{"compound": "KPd2Tl", "space_group": "P63/mmc", "method": "r2SCAN meta-GGA", "mass per unit volume [g cm⁻³]": 6.89, "decomposition energy ΔEd (compound minus competing phases) [meV per atom]": -7, "electronic density of states at the Fermi level N(EF) [per eV per atom]": 0.34}
{"compound": "NiFe2F6", "space_group": "P42/mnm", "method": "r²SCAN+U", "mass per unit volume [g cm⁻³]": 4.42, "decomposition energy ΔEd (compound minus competing phases) [meV per atom]": 4}
{"compound": "CrFeSi2", "space_group": "P21", "method": "r2SCAN meta-GGA", "mass per unit volume [g cm⁻³]": 5.87, "decomposition energy ΔEd (compound minus competing phases) [meV per atom]": 47, "atomization energy per atom [eV/atom]": 4.58, "electronic density of states at the Fermi level N(EF) [per eV per atom]": 0.23}
{"compound": "CrB3P5", "space_group": "P3m1", "method": "r2SCAN meta-GGA", "mass per unit volume [g cm⁻³]": 3.51, "decomposition energy ΔEd (compound minus competing phases) [meV per atom]": 60, "atomization energy per atom [eV/atom]": 4.74}
{"compound": "Tl2CdGeTe4", "space_group": "I-42m", "method": "r2SCAN meta-GGA", "mass per unit volume [g cm⁻³]": 6.97, "decomposition energy ΔEd (compound minus competing phases) [meV per atom]": -6}
{"compound": "Tl2MgF4", "space_group": "I4/mmm", "method": "r2SCAN meta-GGA", "mass per unit volume [g cm⁻³]": 7.42, "decomposition energy ΔEd (compound minus competing phases) [meV per atom]": -8, "atomization energy per atom [eV/atom]": 4.07}
{"compound": "TiGeO3", "space_group": "R-3", "method": "r2SCAN meta-GGA", "mass per unit volume [g cm⁻³]": 3.86, "decomposition energy ΔEd (compound minus competing phases) [meV per atom]": 94, "atomization energy per atom [eV/atom]": 5.86}
{"compound": "Fe3AlO6", "space_group": "R32", "method": "PBE+U", "mass per unit volume [g cm⁻³]": 4.80}
{"compound": "KSrNbTcO6", "space_group": "P4mm", "method": "r2SCAN meta-GGA", "mass per unit volume [g cm⁻³]": 5.45, "decomposition energy ΔEd (compound minus competing phases) [meV per atom]": 5, "atomization energy per atom [eV/atom]": 5.85, "electronic density of states at the Fermi level N(EF) [per eV per atom]": 0.04}
{"compound": "silver perrhenate", "space_group": "I41/a", "method": "r2SCAN meta-GGA", "mass per unit volume [g cm⁻³]": 7.13, "decomposition energy ΔEd (compound minus competing phases) [meV per atom]": -147, "atomization energy per atom [eV/atom]": 5.04, "expt.": "density = 6.96 g/cm³"}
{"compound": "Hf2CN", "space_group": "Fd-3m", "method": "r2SCAN meta-GGA", "mass per unit volume [g cm⁻³]": 13.19, "decomposition energy ΔEd (compound minus competing phases) [meV per atom]": -5, "atomization energy per atom [eV/atom]": 7.84, "electronic density of states at the Fermi level N(EF) [per eV per atom]": 0.22}
{"compound": "Cr3Hf4S8", "space_group": "C2/m", "method": "r2SCAN meta-GGA", "mass per unit volume [g cm⁻³]": 7.02, "decomposition energy ΔEd (compound minus competing phases) [meV per atom]": 77, "atomization energy per atom [eV/atom]": 5.34, "electronic density of states at the Fermi level N(EF) [per eV per atom]": 0.26}
{"compound": "SrZrAsH", "space_group": "P4/nmm", "method": "GGA-PBEsol", "mass per unit volume [g cm⁻³]": 5.19, "electronic density of states at the Fermi level N(EF) [per eV per atom]": 0.50}
{"compound": "CsNdS2", "space_group": "P63/mmc", "method": "r²SCAN+rVV10", "mass per unit volume [g cm⁻³]": 4.60, "decomposition energy ΔEd (compound minus competing phases) [meV per atom]": -145}
{"compound": "ordered Na0.5Li1.5S", "space_group": "Pmn21", "method": "r²SCAN+rVV10", "mass per unit volume [g cm⁻³]": 1.91, "decomposition energy ΔEd (compound minus competing phases) [meV per atom]": 44, "atomization energy per atom [eV/atom]": 3.44}
{"compound": "CeOs3", "space_group": "Pm-3m", "method": "GGA-PBE", "mass per unit volume [g cm⁻³]": 17.44, "decomposition energy ΔEd (compound minus competing phases) [meV per atom]": 448, "atomization energy per atom [eV/atom]": 7.12, "electronic density of states at the Fermi level N(EF) [per eV per atom]": 1.05}